Calculated properties

Compound  Symmetry  Method  Result
NiAsTe  Immm, No. 71  vdW-DF-C09  unit cell volume (Z = 4) 225.2 Å³
KO<sub>3</sub>I  P2<sub>1</sub>/m, No. 11  AM05  volume of the conventional unit cell 198.3 Å³; number of atoms in the cell 10